DFT results

MgPdZn in Imma was studied in r2SCAN meta-GGA, where its states at the Fermi level per eV per atom of its element (Pd 4d) equals 0.15 and its states at the Fermi level per eV per atom of its element (Zn 3d) equals 0.008.